Q: What does DFT-HSE06 give for rhombohedral BaPd$_{2}$Sn (space group R$\bar{3}$m)?
A: The lowest zone-centre optic mode frequency (negative when imaginary) is 51.81 cm⁻¹.